1. W2V2STe7 (space group P3m1), +1% biaxial strain in the (0001) plane: PBEsol+DMFT electronic heat capacity coefficient γ 40.08 mJ/(mol K²)
2. AlMn2 (space group No. 140): PBEsol+DMFT (remark: not the ground state) electronic heat capacity coefficient γ 14.730 mJ/(mol K²)